Calculated properties

mBEEF run on Rh3Pd2PtO6 in C2/m (remark: doubtful: it includes the strain energy of another functional's geometry) finished: ΔE_mix vs. R-3m RhPdO2 and R-3m RhPtO2 = 2.450 meV atom⁻¹